Calculated properties

We ran HSE06 on Fr<sub>2</sub>AmO<sub>3</sub> in Cmc2<sub>1</sub> and found that its calculated energy band gap is 2.05 eV.